GGA-PBE gives CdAu [P6₃/mmc] a volume of the conventional unit cell of 92.28 Å³ and a number of formula units Z of 2.
GGA-PBEsol gives Sc4ZrHg [P4/mmm] a volume of the conventional unit cell of 134.8 Å³, a number of formula units Z of 1 and a volume per atom of 22.47 Å³.
r²SCAN gives BiCu₈Ca₈P₇ [P-6m2] a volume of the conventional unit cell of 459.6 Å³ and a number of formula units Z of 1.
r²SCAN predicts that cobalt(IV) fluoride [P2₁/c] has a volume of the conventional unit cell of 122.3 Å³, a number of atoms in the cell of 10 and a volume per atom of 12.23 Å³.
MACE-MPA-0 (machine-learned potential) gives Al₅Rh₄Nb [P4/mmm] a volume of the conventional unit cell (Z = 1) of 141.3 Å³.
r²SCAN predicts that Ga₂Cu₂La [I4/mmm] has a volume of the conventional unit cell of 184.0 Å³, a number of formula units Z of 2 and a volume per atom of 18.40 Å³.
r²SCAN predicts that ZnCd₂MgSe₄ [Amm2] has a volume of the conventional unit cell of 425.2 Å³, a number of formula units Z of 2 and a volume per atom of 26.57 Å³.
r²SCAN gives ZnPd₃Hf₂ [P4mm] a volume of the conventional unit cell (6 atoms) of 100.3 Å³.
MS1 gives AlGa₃In₂P₆ [P3m1] a volume of the conventional unit cell of 268.3 Å³, a number of atoms in the cell of 12 and a volume per atom of 22.36 Å³.
r²SCAN predicts that Pt₄CsGe₄ [I4/m] has a volume of the conventional unit cell (18 atoms) of 370.8 Å³.
GGA-PBE predicts that ordered BaZr₀.₅Ti₀.₅O₃ [P4/mmm] has a volume of the conventional unit cell of 140.9 Å³ and a number of atoms in the cell of 10.
BEEF-vdW predicts that Co2FeGa [Fm-3m] has a volume of the conventional unit cell (16 atoms) of 190.2 Å³.
r²SCAN+rVV10 gives B2 AuY [Pm-3m] a volume of the conventional unit cell (Z = 1) of 45.44 Å³.
rev-vdW-DF2 predicts that palladium(II) selenite [P2₁/m] has a volume of the conventional unit cell (10 atoms) of 150.8 Å³.
GGA-PBEsol gives Al₇NiCo₂Ru₄ [C2/m] a volume of the conventional unit cell (28 atoms) of 348.6 Å³ and a volume per atom of 12.45 Å³.
r²SCAN gives Zn₃FeSr₂As₄ [P3m1] a volume of the conventional unit cell of 221.2 Å³, a number of formula units Z of 1 and a volume per atom of 22.12 Å³.